First-principles data

Cd4HfGeO8 (C2/m) was studied in HSE (remark: doubtful: it includes the strain energy of another functional's geometry), where its E_form equals -1.74 eV/atom.